r2SCAN+rVV10 with HSE06 band edges run on rhombohedral GeTe(11-20)/tetragonal Na2HgO2(001) stack finished: conduction band offset E_c(GeTe) − E_c(Na2HgO2) = -1.66 eV